At the HSE12s level, Zr2Ge (P4/nmm) shows a unit-cell volume (Z = 2) of 120.4 Å³.
According to r²SCAN, Ba3RhZn3 (C2/m) has a unit-cell volume of 849.2 Å³, a number of atoms in the cell of 28 and a volume per atom of 30.33 Å³.
At the r²SCAN level, Fe2P-type MnFeP shows a unit-cell volume of 103.6 Å³, a number of formula units Z of 3 and a volume per atom of 11.52 Å³.
At the SevenNet-0 (machine-learned potential) level, C7Si (P-4m2) shows a unit-cell volume (8 atoms) of 51.67 Å³.
According to PBE+U, CsBaNiO3 (Cmce) has a unit-cell volume (48 atoms) of 924.0 Å³.
At the r²SCAN level, rock-salt ScP (Fm-3m) shows a unit-cell volume (Z = 4) of 150.4 Å³ and a volume per atom of 18.80 Å³.
According to r²SCAN, MgZr2Ir3 (P4/mmm) has a unit-cell volume of 102.0 Å³ and a number of formula units Z of 1.
According to GGA-PBEsol, BaPt2 (Fd-3m) has a unit-cell volume of 491.6 Å³ and a number of formula units Z of 8.
According to GGA-PBEsol, NbW3Ti2C6 (C2/m) has a unit-cell volume (Z = 2) of 245.1 Å³ and a volume per atom of 10.21 Å³.
According to GGA-PBEsol, BeCN2 (I-42d) has a unit-cell volume (32 atoms) of 299.1 Å³ and a volume per atom of 9.347 Å³.
According to PET-OMat-S (machine-learned potential), PdSnBi2 (Cmmm) has a unit-cell volume (8 atoms) of 224.5 Å³.
According to r2SCAN+U, tetragonal LiMnO2 (I4_1/amd) has a unit-cell volume of 295.7 Å³, a number of atoms in the cell of 32 and a volume per atom of 9.240 Å³.
At the r²SCAN level, CuGa (P-3m1) shows a unit-cell volume of 140.9 Å³ and a number of formula units Z of 5.
According to GGA-PBEsol, SrCa4Ag5 (P4/mmm) has a unit-cell volume of 249.8 Å³ and a number of formula units Z of 1.
At the r²SCAN level, W2MoC3 (R32) shows a unit-cell volume (hexagonal axes) of 186.8 Å³ and a number of atoms in the cell of 18.
At the PBEsol+D3(BJ) level, CsCdAs (P4/nmm) shows a unit-cell volume (6 atoms) of 170.4 Å³ and a volume per atom of 28.40 Å³.
At the r²SCAN level, Y5Sn3 (P6_3/mcm) shows a unit-cell volume (Z = 2) of 458.1 Å³.
At the r2SCAN+rVV10 level, AgSn4As4P (R-3m) shows a unit-cell volume (hexagonal axes, 30 atoms) of 663.6 Å³.
According to r2SCAN+D4, Sr2SiO4 (Fddd) has a unit-cell volume of 838.9 Å³ and a number of formula units Z of 8.
According to GGA-PBEsol, TiTaVC3 (I4mm) has a unit-cell volume (12 atoms) of 119.6 Å³.
According to SevenNet-l3i5 (machine-learned potential), LiRh2Sn (Fm-3m) has a unit-cell volume of 239.9 Å³ and a number of atoms in the cell of 16.
At the r²SCAN level, PdAg3 (I4/mmm) shows a unit-cell volume (8 atoms) of 132.8 Å³.
At the vdW-DF level, Ca4AsTe2Cl (I4/mmm) shows a unit-cell volume of 505.2 Å³ and a number of formula units Z of 2.
At the r²SCAN level, ZrV5 (Cmmm) shows a unit-cell volume of 177.9 Å³, a number of formula units Z of 2 and a volume per atom of 14.83 Å³.